First-principles data

[r²SCAN] La₄GeAsSe₂ [No. 65]: density of states within about 0.4 eV of the Fermi energy = 0.321 states/eV per atom, total-energy difference E − E(ordered P2/m) = 9.982 meV atom⁻¹
[PBEsol] Sr₂MgIn₇ [No. 115], Sn-on-In substitution (site 2 of 5), 1 in 28: density of states within about 0.4 eV of the Fermi energy = 0.320 states/eV per atom
[vdW-DF-cx] Zn₃Ge₃P₃SbAs₂ [No. 8]: density of states within about 0.4 eV of the Fermi energy = 0.091 states/eV per atom
[r2SCAN+SOC] NbSnS2Se2 [P-3m1], Al substituting for Sn, 1 in 4: density of states within about 0.4 eV of the Fermi energy = 0.321 states/eV per atom
[r2SCAN+rVV10+SOC] CaRhIn₄ [No. 51], Sn-on-In substitution (next to 2 Ca, 8 In and 2 Rh), 1 in 16: density of states within about 0.4 eV of the Fermi energy = 0.221 states/eV per atom
[PBEsol] Nb4MoSi [Cmmm]: density of states within about 0.4 eV of the Fermi energy = 0.803 states/eV per atom, G_Hill = 50.93 GPa, E_Hill = 140.7 GPa, highest Γ-point phonon frequency of the simulation cell = 312.1 cm-1, formation energy referenced to the Cmmm phases of Nb₅Si and Mo₅Si = -6.569 meV atom⁻¹, VRH Poisson's ratio = 0.382
[PBEsol] Sc3Hf3MnTeSe [P-6], spins ferromagnetic: density of states within about 0.4 eV of the Fermi energy = 0.969 states/eV per atom, spin polarization near EF = -0.37 %, maximum local spin moment = 0.686 μB
[r²SCAN] IrCu₂ [No. 164]: density of states within about 0.4 eV of the Fermi energy = 0.636 states/eV per atom
[r2SCAN+rVV10] Fe₅Ni₆Sn [No. 12]: density of states within about 0.4 eV of the Fermi energy = 0.623 states/eV per atom, spin polarization near EF = -51.85 %, maximum local spin moment = 3.004 μB
[PBEsol] Au₇Cu₂ [No. 189], neutral B interstitial defect, 27-atom cell (remark: doubtful): density of states within about 0.4 eV of the Fermi energy = 0.295 states/eV per atom
[LDA] La₆Sb₃Se₂S [No. 12], +3% uniaxial strain along [010]: density of states within about 0.4 eV of the Fermi energy = 0.498 states/eV per atom
[LDA] Ca₂Zn₇In [No. 115]: density of states within about 0.4 eV of the Fermi energy = 0.439 states/eV per atom